Within TM, intermetallic Nb2Re7 (P-3m1) is found to have a unit cell volume of 137.2 Å³, a number of formula units Z of 1 and a volume per atom of 15.24 Å³. NaLi3TiS4 (sodium lithium titanium sulfide) (P-43m) was studied in DFT (r2SCAN), where its volume of the conventional unit cell equals 206.0 Å³ and its number of atoms in the cell equals 9. Within PET-MAD-S 1.6 (machine-learned potential), In2Te (indium telluride) (Cmcm) is found to have a unit cell volume of 367.0 Å³ and a number of atoms in the cell of 12. Within DFT (r2SCAN), intermetallic BaAl2 (Fd-3m) is found to have a volume of the unit cell of 615.1 Å³ and a number of formula units Z of 8. Within PET-OMat-S (machine-learned potential), CdZn3S4 (P-43m) is found to have a cell volume V of 172.7 Å³ and a number of atoms in the cell of 8. Ba3FeTa2O9 (barium iron tantalum oxide) (C2/m) was studied in r²SCAN+U, where its unit cell volume (30 atoms) equals 415.8 Å³. Al2As4Ga3P (R3m) was studied in GFN1-xTB (tight binding), where its unit-cell volume (hexagonal axes, 30 atoms) equals 681.9 Å³. Within AM05, intermetallic TiRuNiAl (P4mm) is found to have a volume of the unit cell of 52.43 Å³, a number of atoms in the cell of 4 and a volume per atom of 13.11 Å³. Within r²SCAN+U, LiSr7W16O48 (P1) is found to have a cell volume of 1027 Å³ and a number of atoms in the cell of 72. Within DFT (r2SCAN), Hg2Sn2AsSb3 (Fmm2) is found to have a cell volume V (32 atoms) of 1066 Å³ and a volume per atom of 33.30 Å³. AsRhS (P213) was studied in DFT (r2SCAN), where its unit cell volume equals 196.0 Å³ and its number of atoms in the cell equals 12. SnHfO3 (tin hafnium oxide) (R-3) was studied in rev-vdW-DF2, where its unit cell volume (hexagonal axes, Z = 6) equals 517.3 Å³. Within DFT (r2SCAN), SrYPt2P2 (strontium yttrium platinum phosphide) (P-3m1) is found to have a unit-cell volume (Z = 1) of 122.9 Å³. Within rVV10, ScVO2Br2 (Pmm2) is found to have a unit cell volume of 115.8 Å³ and a number of formula units Z of 1. Within BEEF-vdW, Ag3SSe3Ta (R3m) is found to have a cell volume (hexagonal axes) of 749.7 Å³, a number of formula units Z of 3 and a volume per atom of 31.24 Å³. FNb3O7 (Cmmm) was studied in DFT-LDA, where its cell volume (22 atoms) equals 260.0 Å³. Within DFT (PBE), Cu2Sb-type dimanganese arsenide is found to have a conventional cell volume (6 atoms) of 82.51 Å³. Within DFT (r2SCAN), LuRu3B2 (lutetium ruthenium boride) (P6/mmm) is found to have a unit cell volume (6 atoms) of 77.22 Å³. Within CHGNet 0.3.0 (machine-learned potential), MoO3 (Pm-3m) is found to have a volume of the conventional unit cell of 56.95 Å³ and a number of atoms in the cell of 4. Cs2Cd2I5Br (I4/mmm) was studied in DFT-LDA, where its unit cell volume equals 771.6 Å³ and its number of formula units Z equals 2. intermetallic YNiAl2 (Cmmm) was studied in DFT (PBEsol), where its volume of the unit cell (16 atoms) equals 288.6 Å³. CuLuSSe (I41md) was studied in PBE+D3(BJ), where its volume of the conventional unit cell equals 317.4 Å³ and its number of atoms in the cell equals 16. Ba2CdBiSb (barium cadmium bismuth antimonide) (Cmc21) was studied in r²SCAN+rVV10, where its unit cell volume equals 771.8 Å³ and its number of formula units Z equals 4. Within DFT (PBEsol), YScAs (P4/nmm) is found to have a unit cell volume of 128.8 Å³ and a number of formula units Z of 2. C3PbSi3Sn (Pmm2) was studied in DFT (PBE), where its cell volume (8 atoms) equals 122.4 Å³ and its volume per atom equals 15.29 Å³. GeSi13 (R3m) was studied in Tersoff (force field), where its cell volume (hexagonal axes) equals 848.6 Å³ and its number of atoms in the cell equals 42. Within LAK, In2Ga2AsSb3 (Amm2) is found to have a cell volume V of 516.2 Å³ and a number of formula units Z of 2. Within DFT (r2SCAN), Zr6CuGe2 (P-62m) is found to have a volume of the conventional unit cell of 179.8 Å³ and a number of atoms in the cell of 9. Within DFT (r2SCAN), Hg2MgSSe2 (P3m1) is found to have a unit cell volume (6 atoms) of 131.5 Å³. HfSn2Se6 (hafnium tin selenide) (C2/m) was studied in rev-vdW-DF2, where its conventional cell volume equals 468.7 Å³ and its number of formula units Z equals 2. Within PET-OMat-S (machine-learned potential), BaCaVO4 (barium calcium vanadium oxide) (I4mm) is found to have a volume of the conventional unit cell of 202.7 Å³ and a number of atoms in the cell of 14. Within DFT (r2SCAN), NaScS2 (sodium scandium sulfide) (I41/amd) is found to have a unit cell volume of 313.6 Å³, a number of formula units Z of 4 and a volume per atom of 19.60 Å³.